Calculations on Sr2CoPd3Al4 (P-4m2, No. 115) with DFT-LDA yield a magnetic moment per formula unit of 0.00 μB. Calculations on CsCl-type cobalt monosilicide (Pm-3m, No. 221) with hybrid DFT (HSE06) yield a magnetic moment per formula unit of 0.96 μB. With DFT-LDA, we obtain for vanadium diselenide (P-3m1, No. 164) (remark: not the ground state) a magnetic moment per formula unit of 0.00 μB. Calculations on Be2ZrTiO6 (R-3, No. 148) with DFT (r2SCAN) yield a magnetic moment per formula unit of 0.00 μB. Calculations on copper niobate (P2_1/c, No. 14) with hybrid DFT (HSE06) yield a magnetic moment per formula unit of 0.00 μB. With DFT (r2SCAN), we obtain for Ho2TaNbC4 (Imma) (remark: 4f moments left out) a magnetic moment per formula unit of 0.00 μB. With r²SCAN+U+rVV10, we obtain for KBiMn2Cl8 (P-1, No. 2) a magnetic moment per formula unit of 0.00 μB. Calculations on NdMgPO (R-3m) with DFT (PBEsol) (remark: another spin order may be lower) yield a magnetic moment per formula unit of 3.0 μB. With r²SCAN+U+rVV10, we obtain for (NH4)2Cu(PO3F)2·2H2O (C2/m, No. 12) a magnetic moment per formula unit of 0.00 μB. With HSE06+D3, we obtain for Mg3Ge2O5(OH)4 (P31m, No. 157) a magnetic moment per formula unit of 0.00 μB. Calculations on CaMgCu2As2 (P4/nmm) with hybrid DFT (HSE06) yield a magnetic moment per formula unit of 0.00 μB. Calculations on B2 CoFe (Pm-3m) with optB88-vdW yield a magnetic moment per formula unit of 4.45 μB. Calculations on Rb2Zn3S4 (Ibam, No. 72) with hybrid DFT (HSE06) yield a magnetic moment per formula unit of 0.00 μB. Calculations on C10H10MnN4O10 (P2_1/c, No. 14) with r²SCAN+rVV10 yield a magnetic moment per formula unit of 5.00 μB. Calculations on Sc6Ta3C8Br (P6_3/mmc, No. 194) with DFT (r2SCAN) yield a magnetic moment per formula unit of 0.00 μB. With DFT (r2SCAN), we obtain for ZnZr2N3 (R3m, No. 160) a magnetic moment per formula unit of 0.00 μB.